Formula; Space group; expt.; Functional; Remark; Formation energy [eV atom⁻¹]
Nb4FeIr3; I4/mmm, #139; -; DFT (r2SCAN); -; -0.33
NaNpSn2Cl8; P-1; -; r2SCAN+U; -; -1.68
YTc3Si; P4/nmm, #129; -; r2SCAN+rVV10; -; -0.42
LaAg8Te6; R-3; -; r2SCAN+rVV10; -; -0.35
ScTiGe; P4/nmm, #129; -; DFT (PBEsol); -; -0.77
forsterite (Mg2SiO4); Pnma, #62; formation enthalpy -2175.7 kJ/mol (olivine, 298.15 K); vdW-DF3-opt2; -; -3.01
Ti2WFe; P4/mmm, #123; -; DFT (r2SCAN); -; -0.02
BaSr3Co4O12; P1, #1; -; r2SCAN+U; -; -1.94
TiAlSi2C3N; P3m1, #156; -; DFT (r2SCAN); -; -0.62
NbS2F2; P-1, #2; -; DFT (LDA); doubtful: it includes the strain energy of another functional's geometry; -2.07
AgSnBi; Cm, #8; -; DFT (r2SCAN); doubtful: it includes the strain energy of another functional's geometry; 0.14
C10H8Cl2Cu2N2; P-1; -; r2SCAN+rVV10; -; -0.11
Mg2Ga; P63/mmc, #194; Mg2Ga (P-62c): formation enthalpy -27.2 kJ/mol (derived from measured fusion and liquid mixing enthalpies, fusion and mixing calorimetry); TM; -; -0.06
FePtNiCu; I-4m2, #119; -; DFT (PBEsol); -; -0.13
LiPd2Be13B2; P-6m2, #187; -; DFT (r2SCAN); -; -0.19
PbSe2; Pnnm, #58; -; DFT (PBEsol); -; -0.24